Simulation summary

[MACE-MPA-0 (machine-learned potential)] Cu2HgSnS4 (space group I-42m), -1.5% biaxial strain in the (001) plane (remark: without LO-TO splitting): top zone-centre optical mode = 319 1/cm